{"compound": "HfGe", "space_group": "Fm-3m", "method": "r2SCAN", "real permittivity ε′ at 633 nm": 5.6, "imaginary part of the relative permittivity at 633 nm": 19}
{"compound": "BaMg5Sn2", "space_group": "Immm", "method": "r2SCAN", "real permittivity ε′ at 633 nm": 6.1, "imaginary part of the relative permittivity at 633 nm": 30}